Calculated properties

HfTi3O8 (P-1) was studied in DFT (r2SCAN), where its Frohlich coupling (hole) equals 2.7 and its Frohlich coupling (electron) equals 5.5.
Within r2SCAN+rVV10, Pd2Bi3 (R-3c) is found to have a mean Bader charge (Pd) of -0.50 e and a mean Bader charge (Bi) of 0.33 e.
CsRbNaIrCl6 (F-43m) was studied in DFT (LDA) (remark: doubtful), where its mean electronic relative permittivity equals 3.321 and its long-wavelength refractive index (mean over directions) equals 1.822.
ScPdAg (I4mm) (keeping the ScAuAg lattice) was studied in DFT (r2SCAN), where its resistivity from phonons at 300 K (in the basal plane) equals 17.89 μΩ cm, its resistivity from phonons at 300 K (along c) equals 13.92 μΩ cm, its electron-phonon coupling constant λ equals 0.265 and its electrons' mean free path at 300 K equals 8.779 nm.
Within hybrid DFT (HSE06), Cu2FeInSe4 (I-42m) is found to have a calculated least direct gap of 1.22 eV.
C12H16FeN6O2S2 (P-1) was studied in r2SCAN+rVV10, where its energy above hull equals 209 meV/atom, its cohesive energy equals 4.67 eV/atom and its density equals 1.70 g/cm³.
Within DFT (r2SCAN), MgB2C2 (Pnnm) (absolute temperature 300 K) is found to have a median free path (heat carriers) of 22 nm, a median speed (heat carriers) of 7.8 km/s and a median lifetime (heat carriers) of 3.5 ps.
Within DFT (r2SCAN), a (110) slab of TiTe4 (thickness t ≈ 14 Å) is found to have a work function of 4.43 eV.
MnSeO4·5H2O (P-1) was studied in r2SCAN+U+rVV10, where its elastic constant (C11) equals 63.3 GPa, its elastic constant (C12) equals 33.8 GPa, its elastic constant (C13) equals 24.5 GPa, its elastic constant (C22) equals 60.9 GPa, its elastic constant (C23) equals 22.1 GPa and its elastic constant (C33) equals 46.8 GPa.
Within optB88-vdW, Hf2Zr2CuZnGa2 (R3m) (superlattice, 4/4 stacking) (remark: doubtful: it includes the strain energy of another functional's geometry) is found to have a formation energy of -0.30 eV per atom.
K2Rh2NpS6 (C2/m) was studied in r2SCAN shifted to the HSE06 gap, where its refractive index at 589 nm (perpendicular to the ab plane) equals 2.54, its refractive index at 589 nm (along b) equals 3.26 and its refractive index at 589 nm (along a) equals 3.27.
Within DFT (r2SCAN), SnGe3C2 (Cm) is found to have a lowest optical phonon at the zone centre (negative if imaginary) of 73.77 cm⁻¹.